Computed values

| Crystal | Space group | Case | Method | Remark | Result |
|---|---|---|---|---|---|
| Ag2GaBSe4 | I-4 | - | r2SCAN + spin-orbit coupling | - | σ/τ at zero doping and T = 900 K 0.0029 ×10¹⁸ per Ω m s |
| CuLuO₃ | Pnma | - | r2SCAN+U | - | average linear thermal expansivity at T = 300 K from a full QHA calculation with r2SCAN+U 9.3 10⁻⁶/K; proportion of the positive part of the thermal expansion coefficient α at 300 K cancelled by phonons with Grüneisen parameter γ < 0, from r2SCAN with a Hubbard U correction 0.00 %; lowest eigenvalue α_min of the thermal expansion tensor (r2SCAN+U, T = 300 K) 3.4 10⁻⁶/K; maximum eigenvalue of the thermal expansion tensor at 300 K calculated with r²SCAN+U 12.2 10⁻⁶/K |
| K₂P₂S₆ | Immm | - | r2SCAN+rVV10 | - | minimum P–S interatomic distance 1.97 angstrom; minimum K–S interatomic distance 3.39 angstrom |
| UCdK₂Te₄ | P2/m | - | r2SCAN+rVV10 | - | saturation magnetic polarisation J_s 0.084 T; degree of spin polarisation at the Fermi energy 100 % |
| Ti₂HfGeO₈ | Pmmm | - | AM05 | - | mean atomic volume 11 A^3/atom |
| SnGa₂Au₂Sr | P3̄m1 | (112̄0) surface, 4.5 Å film | r²SCAN | - | average distance from each atom to its closest neighbor 2.741 angstrom; slab thickness d between the centres of the outermost atoms 3.408 angstrom; minimum distance between any two atoms 2.552 angstrom |
| CoPdPt2N | P4/mmm | on the lattice of CoPdNi2N | LDA | - | electronic density of states near the Fermi level (within about 0.2 eV) 1.126 states/eV per atom; spin polarization around the Fermi energy -36.74 %; largest local spin magnetic moment μ_spin 0.937 Bohr magnetons |
| SnCo₅Y₁₂ | Immm | - | r²SCAN | - | maximum spin moment within an atomic sphere 1.51 Bohr magnetons |
| Sn₃In₃Y₂ | Pmmm | - | r²SCAN | - | lightness (L*) 88; CIE 1976 a* coordinate -1; b* coordinate in CIELAB colour space 2; CIELAB chroma C* 3 |
| Al₂Mn | P4/mmm | - | r²SCAN | - | electronic density of states near the Fermi level (within about 0.2 eV) 0.438 states/eV per atom; average v_F 5.073 10⁵ m/s; spin polarization around the Fermi energy -25.64 %; largest local spin magnetic moment μ_spin 2.232 Bohr magnetons |
| Bi₆TeO₁₂ | R3̄ | holes | HSE06 + spin-orbit coupling | - | Seebeck coefficient at 900 K and a carrier concentration of 1e+18 cm⁻³ 777 uV/K; Seebeck coefficient at 900 K and a carrier concentration of 1e+19 cm⁻³ 578 uV/K; Seebeck coefficient at 900 K and a carrier concentration of 1e+20 cm⁻³ 380 uV/K; Seebeck coefficient at 900 K and a carrier concentration of 1e+21 cm⁻³ 187 uV/K |
| AgMg2AlS4 | I-4 | P on S's site | the study of a defect (r2SCAN, against HSE06's band edges, with one trapped carrier's self-interaction removed) | - | energy of formation of the defect with the Fermi energy at the gap centre, in the growth limit that favours it 1.84 eV |
| Ti3Cr2Si3 | P63/mcm | - | r²SCAN | - | d ln M/d ln V 8.04; bulk modulus under hydrostatic loading 146 GPa |
| Rb2ThF6 | P-62m | Pr on Th's site | r2SCAN with HSE06 band edges | further charges may be stable | zero-phonon line for electron capture in charge state 0 6.02 eV; Franck-Condon shift d_FC for capture of an electron by a center of charge 0 2.75 eV; average phonon energy ⟨ħω⟩ for electron trapping at a defect of charge 0 45 meV; lower bound on the HR factor for electron capture at charge 0 60.8; configuration-coordinate crossing-point barrier for electron capture by the 0 charge state 0.97 eV; emission peak energy for radiative electron capture in charge state 0 3.27 eV |
| AlW₂B₂ | P4/mbm | - | r²SCAN | - | elastic constant C11 505 GPa; elastic constant C12 204 GPa; elastic constant C13 196 GPa; elastic constant C33 535 GPa; elastic constant C44 223 GPa; elastic constant C66 130 GPa |
| InMg₂ | Immm | - | r²SCAN | - | unsigned quadrupole coupling constant (QCC) of In 129 MHz; highest ν_NQR(In) 21.3 MHz |